DFT (r2SCAN) predicts that Y3Mg3Pd2Ag in P-62m has a bulk modulus of 71 GPa.